Computed values

C16H14F3N5O (P21); r2SCAN+rVV10 shifted to the HSE06 gap; refractive index at long wavelengths: 1.70; electronic permittivity: 2.89; refractive index at 589 nm: 1.73; birefringence at long wavelengths: 0.215; birefringence at 589 nm: 0.234; Abbe number: 30